3R-MoSeS in R3m
functional: r2SCAN+D4
unit cell volume (hexagonal axes): 174.0 Å³
number of atoms in the cell: 9

Sc13Ni4Ga3 intermetallic in P42/nmc
functional: r2SCAN meta-GGA
unit-cell volume: 1565 Å³
number of formula units Z: 4

AsLa2N in P4/mmm
functional: GGA-PBE
unit cell volume: 98.81 Å³
number of atoms in the cell: 4
volume per atom: 24.70 Å³

CoFe6Ni16O40Si7 in Imm2
functional: r2SCAN meta-GGA
unit-cell volume (Z = 2): 1347 Å³